Simulation summary

With PBEsol+DMFT, we obtain for RuNiCu5Al (#25) (at 8 GPa) a largest lasting magnetic moment of any d shell in the paramagnetic regime of 0.279 μ_B, a maximum instantaneous local moment of a d shell of 1.450 μ_B and a quasiparticle mass enhancement 1/Z of 1.332.
With PBEsol+DMFT, we obtain for La3FeIn (Pm-3m) a largest lasting magnetic moment of any d shell in the paramagnetic regime of 0.239 μ_B, a maximum instantaneous local moment of a d shell of 1.690 μ_B and a quasiparticle mass enhancement 1/Z of 1.137.
With PBEsol+DMFT, we obtain for carbon on the cobalt site (site 2 of 5) in FeCo9 (#187) (11.1% C) a largest lasting magnetic moment of any d shell in the paramagnetic regime of 1.343 μ_B and a maximum instantaneous local moment of a d shell of 2.215 μ_B.
With PBEsol+DMFT, we obtain for TmCo2Ge2 (#139) a largest lasting magnetic moment of any d shell in the paramagnetic regime of 0.188 μ_B, a maximum instantaneous local moment of a d shell of 1.403 μ_B and a quasiparticle mass enhancement 1/Z of 1.318.
Calculations on Tl2CuCl2Br2 (#139) (+2% biaxial strain in the (110) plane, other dimensions held) with PBEsol+DMFT yield a largest lasting magnetic moment of any d shell in the paramagnetic regime of 0.020 μ_B, a maximum instantaneous local moment of a d shell of 0.215 μ_B and a quasiparticle mass enhancement 1/Z of 1.001.
Calculations on L10 CoPt (+0.5% uniaxial strain along [001]) with PBEsol+DMFT yield a largest lasting magnetic moment of any d shell in the paramagnetic regime of 1.239 μ_B, a maximum instantaneous local moment of a d shell of 1.787 μ_B and a quasiparticle mass enhancement 1/Z of 2.786.
With PBEsol+DMFT, we obtain for RhPt2Al2 (#65) a largest lasting magnetic moment of any d shell in the paramagnetic regime of 0.038 μ_B, a maximum instantaneous local moment of a d shell of 1.117 μ_B and a quasiparticle mass enhancement 1/Z of 1.017.
Calculations on MoCo3 (R-3m) with PBEsol+DMFT yield a largest lasting magnetic moment of any d shell in the paramagnetic regime of 0.270 μ_B, a maximum instantaneous local moment of a d shell of 1.773 μ_B and a quasiparticle mass enhancement 1/Z of 1.537.
With PBEsol+DMFT, we obtain for Pb3Cu2O5 (Immm) a largest lasting magnetic moment of any d shell in the paramagnetic regime of 0.088 μ_B, a maximum instantaneous local moment of a d shell of 0.622 μ_B and a quasiparticle mass enhancement 1/Z of 1.102.
Calculations on Mn2CoGa (#216) (+2.4% biaxial strain in the (001) plane) with PBEsol+DMFT yield a largest lasting magnetic moment of any d shell in the paramagnetic regime of 3.277 μ_B and a maximum instantaneous local moment of a d shell of 3.501 μ_B.
Calculations on TiSnS3Se (Pm) (at 4 GPa) with PBEsol+DMFT yield a largest lasting magnetic moment of any d shell in the paramagnetic regime of 0.038 μ_B, a maximum instantaneous local moment of a d shell of 1.434 μ_B and a quasiparticle mass enhancement 1/Z of 1.027.
With PBEsol+DMFT, we obtain for Ag3VTe4 (#215) a largest lasting magnetic moment of any d shell in the paramagnetic regime of 0.163 μ_B and a maximum instantaneous local moment of a d shell of 1.826 μ_B.
With PBEsol+DMFT, we obtain for TiWPt2Al4 (#25) a largest lasting magnetic moment of any d shell in the paramagnetic regime of 0.158 μ_B, a maximum instantaneous local moment of a d shell of 1.647 μ_B and a quasiparticle mass enhancement 1/Z of 1.066.
With PBEsol+DMFT, we obtain for bismuth on the palladium site in VPd3 (#221) (1 in 24) a largest lasting magnetic moment of any d shell in the paramagnetic regime of 2.106 μ_B and a maximum instantaneous local moment of a d shell of 2.644 μ_B.
With PBEsol+DMFT, we obtain for Ba2MnSe4 (#69) (-1% uniaxial strain along [100]) (remark: not the ground state) a largest lasting magnetic moment of any d shell in the paramagnetic regime of 3.483 μ_B and a maximum instantaneous local moment of a d shell of 3.666 μ_B.
With PBEsol+DMFT, we obtain for TiPt2S3Se3 (#156) a largest lasting magnetic moment of any d shell in the paramagnetic regime of 0.037 μ_B, a maximum instantaneous local moment of a d shell of 1.465 μ_B and a quasiparticle mass enhancement 1/Z of 1.096.
Calculations on TiWPtAl3 (Amm2) (-3% uniaxial strain along [010]) with PBEsol+DMFT yield a largest lasting magnetic moment of any d shell in the paramagnetic regime of 0.104 μ_B, a maximum instantaneous local moment of a d shell of 1.600 μ_B and a quasiparticle mass enhancement 1/Z of 1.079.
Calculations on MoIrCo6 (P4/mmm) with PBEsol+DMFT yield a largest lasting magnetic moment of any d shell in the paramagnetic regime of 0.488 μ_B, a maximum instantaneous local moment of a d shell of 1.757 μ_B and a quasiparticle mass enhancement 1/Z of 1.598.
Calculations on FeCo5Li2 (#139) with PBEsol+DMFT yield a largest lasting magnetic moment of any d shell in the paramagnetic regime of 2.042 μ_B and a maximum instantaneous local moment of a d shell of 2.462 μ_B.
Calculations on NbNiB (#189) with PBEsol+DMFT yield a largest lasting magnetic moment of any d shell in the paramagnetic regime of 0.060 μ_B and a maximum instantaneous local moment of a d shell of 1.704 μ_B.
Calculations on Mo2FeB2 (#127) with PBEsol+DMFT yield a largest lasting magnetic moment of any d shell in the paramagnetic regime of 1.591 μ_B and a maximum instantaneous local moment of a d shell of 2.197 μ_B.
Calculations on ZnCoSe2 (#115) with PBEsol+DMFT (remark: not the ground state) yield a largest lasting magnetic moment of any d shell in the paramagnetic regime of 2.827 μ_B and a maximum instantaneous local moment of a d shell of 2.866 μ_B.
Calculations on TaPd (#166) with PBEsol+DMFT yield a largest lasting magnetic moment of any d shell in the paramagnetic regime of 0.016 μ_B, a maximum instantaneous local moment of a d shell of 0.780 μ_B and a quasiparticle mass enhancement 1/Z of 1.011.
Calculations on FeCoPd3 (R3m) with PBEsol+DMFT yield a largest lasting magnetic moment of any d shell in the paramagnetic regime of 2.770 μ_B and a maximum instantaneous local moment of a d shell of 2.923 μ_B.